Simulation summary

PBE0 predicts that interstitial H next to interstitial H in HfO2 (Pca21) has an E(2+/0) - E_VBM of 4.22 eV and an E(0/2-) - E_VBM of 4.47 eV.